Calculated properties

crystal & space group & functional & remark & result \\
\hline
IrPt$_{3}$Cu$_{2}$Au$_{2}$As & Amm2 & r2SCAN+rVV10 & - & crystal density 16.76 g/cm³; energy above the convex hull of competing phases 150 meV/atom; energy of cohesion 5.02 eV atom⁻¹; density of states at the Fermi energy 0.45 per eV per atom \\
amorphous Si0.6Hf0.4O1.45N0.36 on GaN & - & r2SCAN with hybrid band edges & a learned potential made the glass; this method failed a lab check: barrier for electrons & electron injection barrier 2.65 eV \\